Simulation summary

orthorhombic Al4 Ir2 Ni1 Ru1 in Cmmm was studied in DFT-LDA, where its volume of the conventional unit cell (Z = 2) equals 202.2 Å³.
tetragonal As2 Ga2 In1 P1 in I-4m2 was studied in r2SCAN meta-GGA, where its volume of the conventional unit cell (12 atoms) equals 283.9 Å³.
β-Mg2P2O7 in C2/m was studied in GGA-PBEsol, where its volume of the conventional unit cell (Z = 2) equals 234.8 Å³.
Within BEEF-vdW, trigonal Bi3 Sb2 Te1 in P-3m1 is found to have a volume of the conventional unit cell (Z = 1) of 205.1 Å³.
Within MACE-MPA-0 (machine-learned potential), monoclinic Co1 Fe2 Ni3 Pt2 in C2/m is found to have a volume of the conventional unit cell (Z = 2) of 202.4 Å³.
Within GGA-PBEsol, rhombohedral Ga3 In4 N7 in R3m is found to have a volume of the conventional unit cell (hexagonal axes) of 575.5 Å³ and a number of atoms in the cell of 42.
cubic Al1 C1 Nb3 in Pm-3m was studied in DFT-LDA, where its volume of the conventional unit cell (5 atoms) equals 77.13 Å³ and its volume per atom equals 15.43 Å³.
tetragonal Ge1 Ti1 Y1 in P4/nmm was studied in HSE06 hybrid DFT, where its volume of the conventional unit cell equals 125.5 Å³ and its number of formula units Z equals 2.
tetragonal Ba3 O7 Ta2 in I4/mmm was studied in r2SCAN+rVV10, where its volume of the conventional unit cell (24 atoms) equals 357.4 Å³ and its volume per atom equals 14.89 Å³.
monoclinic Cu1 O6 Pr2 Ta1 in P21/c was studied in r2SCAN meta-GGA, where its volume of the conventional unit cell (Z = 2) equals 267.4 Å³ and its volume per atom equals 13.37 Å³.
monoclinic Mo3 N4 Zr1 in P2/m was studied in MACE-MPA-0 (machine-learned potential), where its volume of the conventional unit cell (8 atoms) equals 85.37 Å³.
Within GGA-PBE, trigonal Ca2 H1 N1 in P-3m1 is found to have a volume of the conventional unit cell of 65.57 Å³ and a number of atoms in the cell of 4.
monoclinic Si2 Ta1 Zr1 in P21/m was studied in r2SCAN meta-GGA, where its volume of the conventional unit cell (8 atoms) equals 130.2 Å³.
hexagonal C2 Nb1 Si1 in P63mc was studied in PET-OMAD-S (machine-learned potential), where its volume of the conventional unit cell (Z = 2) equals 97.50 Å³.
Within r2SCAN meta-GGA, monoclinic N6 O4 Si9 in P21 is found to have a volume of the conventional unit cell (38 atoms) of 500.8 Å³.
Within r2SCAN meta-GGA, rhombohedral Bi1 C3 N6 Y1 in R3c is found to have a volume of the conventional unit cell (hexagonal axes) of 1120 Å³ and a number of formula units Z of 6.